Simulation summary

Q: What does r2SCAN meta-GGA give for FeO2 (iron dioxide) [P-31m]?
A: The volume of the conventional unit cell (9 atoms) is 82.62 Å³.

Q: What does r²SCAN+rVV10 give for MgGeZn2O4 [Pmm2]?
A: The volume of the conventional unit cell is 105.1 Å³ and the number of atoms in the cell is 8.

Task: estimate the r2SCAN meta-GGA result for Rb4Mg3F10 [I4/mmm].
Answer: volume of the conventional unit cell (34 atoms) 494.0 Å³ and volume per atom 14.53 Å³

Task: estimate the HSE06+D3 result for YPtSb [F-43m].
Answer: volume of the conventional unit cell 269.6 Å³ and number of atoms in the cell 12

Task: estimate the DFT (PBEsol) result for Cd2SnSiAs4 [I-4].
Answer: volume of the conventional unit cell 411.9 Å³ and number of formula units Z 2

Task: estimate the PBE+D3(BJ) result for InSbSeTe2 [R3m].
Answer: volume of the conventional unit cell (hexagonal axes) 435.5 Å³ and number of atoms in the cell 15

Task: estimate the r²SCAN+rVV10 result for AlGeTe [R-3m].
Answer: volume of the conventional unit cell (hexagonal axes, Z = 6) 506.0 Å³

Q: What does HSE06 hybrid DFT give for Al4Ga2Sb5As [R3]?
A: The volume of the conventional unit cell (hexagonal axes) is 1009 Å³ and the number of atoms in the cell is 36.

Task: estimate the PBE+D3(BJ) result for WMoTe4 [Pmn21].
Answer: volume of the conventional unit cell 293.6 Å³ and number of atoms in the cell 12

Task: estimate the DFT-LDA result for Heusler MnNi2Sb [Fm-3m].
Answer: volume of the conventional unit cell (16 atoms) 205.6 Å³

Q: What does rVV10 give for AsSe2 [C2/m]?
A: The volume of the conventional unit cell (24 atoms) is 622.4 Å³.

Q: What does DFT (PBEsol) give for Ru2Os4B7H [P63/mmc]?
A: The volume of the conventional unit cell (28 atoms) is 260.4 Å³ and the volume per atom is 9.300 Å³.